First-principles data

compound  space group  functional  result
tetragonal VTi2Si2  P4/mbm  PET-OMat-S (machine-learned potential)  cell volume (10 atoms) 146.3 Å³
monoclinic Ni3PtPd2Co3Fe3  Pm  DFT (PBEsol)  cell volume V 141.9 Å³; number of atoms in the cell 12
tetragonal MnThSbN  P4/nmm  r2SCAN meta-GGA  volume of the conventional unit cell 170.9 Å³; number of atoms in the cell 8; volume per atom 21.36 Å³
monoclinic In8P6AsSb  Cm  PET-MAD-S 1.6 (machine-learned potential)  cell volume V 866.1 Å³; number of formula units Z 2